CaNi4Ga [Cmmm]
functional: r2SCAN
width of the energy range where the principal components of Re ε differ in sign: 0.00 eV
average interband contribution to Im(ε) in the 800–2500 nm range: 40

amorphous Hf20.5Ta11O68.5
functional: r2SCAN
remark: a learned potential made the glass
DC dielectric constant: 18.941

CrRh2Pd [R-3m]
functional: r2SCAN
average QTAIM atomic volume of Cr: 10.2 Å3
average QTAIM atomic volume of Rh: 15.2 Å3
average QTAIM atomic volume of Pd: 14.8 Å3

quartz (SiO2) [P3221], sodium substituting for silicon (NaSi), 1 in 9
functional: r2SCAN0
theoretical ε(lowest unoccupied) − ε(highest occupied): 3.658 eV
total spin magnetic moment of the cell: 1 Bohr magnetons
maximum spin magnetic moment on a single atom: 0.435 Bohr magnetons

CaCuP2O7 [P21/c]
functional: r2SCAN
average QTAIM atomic volume of Ca: 12.3 Å3
average QTAIM atomic volume of Cu: 9.9 Å3
average QTAIM atomic volume of P: 2.7 Å3
average QTAIM atomic volume of O: 14.5 Å3

AgCrTiS4 [Cm]
functional: r2SCAN+SOC
anisotropy constant K: 0.026 MJ/m³
anisotropy energy E_ani: 0.021 meV per magnetic atom

LiYAuGa [F-43m]
functional: r2SCAN
conduction-band density-of-states effective mass: 2.2 m₀
300 K effective density of conduction-band states N_C: 8.2e+19 per cm³
energy separation to the next conduction band: 2.18 eV
hole eff. mass: 0.29 m₀
valence band DOS mass: 1.7 m₀
N_v at room temperature: 5.4e+19 per cm³

Ruddlesden-Popper Ba2ZrO4 [I4/mmm], electrons
functional: HSE06+SOC
300 K Seebeck coefficient when doped to 1e+18 carriers per cubic centimeter: -516 μV/K
300 K Seebeck coefficient when doped to 1e+19 carriers per cubic centimeter: -318 μV/K
300 K Seebeck coefficient when doped to 1e+20 carriers per cubic centimeter: -127 μV/K
300 K Seebeck coefficient when doped to 1e+21 carriers per cubic centimeter: -20 μV/K

Rb2NaAl6F21 [C2], antisite rubidium on the sodium sublattice (RbNa)
functional: r2SCAN with HSE06 band edges
remark: By its imaginary polar vibration the perfect crystal would distort at 0 K, and these numbers are for the undistorted form
zero-phonon line for electron capture in charge state +1: 7.41 eV
relaxation energy E_rel (electron capture, initial charge +1): 2.65 eV
mean phonon energy ħω for electron capture at q = +1: 64 meV
lower limit of the Huang-Rhys parameter for electron capture at q = +1: 41.5
classical electron capture barrier ΔE_b (initial charge +1): 2.14 eV
luminescence band maximum for radiative capture of an electron by the defect with charge +1: 4.76 eV

HfZr3Bi2P2 [P3m1]
functional: r2SCAN
unscreened free-electron (Drude) plasma energy: 2.41 eV
smallest principal value of unscreened ħω_p: 2.22 eV
lowest plasmon frequency: 18.10 eV
solar absorptance of an opaque sample: 48 %
T_vis of a 10 nm film: 26 %
width of the energy range where the principal components of Re ε differ in sign: 0.00 eV

CsICl6 [R-3]
functional: LDA
volume: 27 Å^3/atom

Rb2NaPuOF5 [I4mm]
functional: r2SCAN+U
distance between the nearest plutonium and oxygen atoms: 1.94 Å
distance between the nearest plutonium and fluorine atoms: 2.24 Å
distance between the nearest sodium and fluorine atoms: 2.26 Å
distance between the nearest rubidium and fluorine atoms: 3.13 Å

IrSn3S [C2/c]
functional: r2SCAN
energy separation ΔE to the next valence band: 0.50 eV

Ca2TiO4 [P21/c]
functional: r2SCAN
conduction-band density-of-states effective mass: 4.1 m₀
300 K effective density of conduction-band states N_C: 2e+20 per cm³
energy separation to the next conduction band: 0.00 eV
hole eff. mass: 6.8 m₀
valence band DOS mass: 7.6 m₀
N_v at room temperature: 5.2e+20 per cm³

MnInAlF6 [P312]
functional: r2SCAN+U
distance between the nearest aluminum and fluorine atoms: 1.82 Å
distance between the nearest manganese and fluorine atoms: 2.12 Å
distance between the nearest indium and fluorine atoms: 2.77 Å

CuCo3O4 [C2/m]
functional: r2SCAN+U
spontaneous magnetization: 0.30 T
energy of the lowest non-ferromagnetic order relative to the ferromagnetic state: -30 meV per magnetic atom

YScF6 [Fm-3m]
functional: r2SCAN
second-order elastic constant C11: 230 GPa
second-order elastic constant C12: 15.4 GPa
second-order elastic constant C44: 13.3 GPa

CsTlSiS3 [P-1]
functional: r2SCAN+rVV10
EFG V_zz (Cs): 3.83 ×10²¹ V/m²
Cs quadrupolar asymmetry parameter η_Q: 0.47
Cs quadrupolar coupling magnitude: 0.318 MHz
highest Cs NQR frequency: 0.067 MHz
EFG V_zz (Tl): -14.3 ×10²¹ V/m²
Tl quadrupolar asymmetry parameter η_Q: 0.37

BaSr2(PO4)2 [R-3m], holes
functional: r2SCAN+SOC
largest ratio of power factor to scattering time at room temperature: 21 ×10¹⁰ W/(m K² s)
largest ratio of power factor to scattering time at 600 K: 25 ×10¹⁰ W/(m K² s)
largest ratio of power factor to scattering time at 900 K: 24 ×10¹⁰ W/(m K² s)

PtSiBi [C2/m]
functional: r2SCAN
reflectance at 450 nm: 53 %
reflectance at 550 nm: 57 %
reflectance at 633 nm: 56 %
reflectance at 650 nm: 57 %

Hf2Fe3Si4 [Cmce]
functional: r2SCAN
N_5d(E_F) of Hf in states/(eV·Hf atom): 0.42
N_3d(E_F) of Fe in states/(eV·Fe atom): 0.67
N_3p(E_F) of Si in states/(eV·Si atom): 0.11

uzonite (As4S5), interstitial nitrogen (N(i))
functional: r2SCAN+rVV10, against HSE06's band edges
defect donor level below the conduction band edge: 1.75 eV
E_A − E_V: 1.27 eV
depth ΔE of the deepest defect level from the closer of E_c and E_v: 1.25 eV

Ga2TeSe4 [I4/m], iodine substituting for selenium (ISe)
functional: r2SCAN+rVV10 with HSE06 band edges
remark: further charges may be stable
emission linewidth at room temperature for hole capture by the 0 charge state: 0.45 eV

ordered Hf0.25Zr0.75C [I4/mmm]
functional: HSEsol
density of states N(E) averaged over approximately E_F ± 0.2 eV: 0.087 states/eV per atom